Calculated properties

## MnO (R3m)
TM results
calculated band gap: 0.0 eV
observed: MnO (Fm-3m): band gap = 3.6 eV (298 K)

## monoclinic Sb3Te6Y (P2_1/m)
HSE06 results
calculated band gap: 0.7 eV

## CrS (P63/mmc), +2.4% biaxial strain in the (0001) plane
WC results
calculated band gap: 0.0 eV

## hexagonal vanadium digermanide (VGe2) (P6_222), +2.4% (11-20) biaxial strain
GAM results
calculated band gap: 0.0 eV

## trigonal BaMgSi2Zn2 (P-3m1)
r2SCAN results
calculated band gap: 0.0 eV

## hexagonal ordered Ga0.5Al0.5Se (P-6m2), -3% (0001) biaxial strain
PBEsol+D3(BJ) results
calculated band gap: 1.0 eV

## orthorhombic Ge2MnSc (Pbam)
r2SCAN results
calculated band gap: 0.0 eV

## orthorhombic CdHgOSe (Pca2_1)
HSE06 results
calculated band gap: 0.2 eV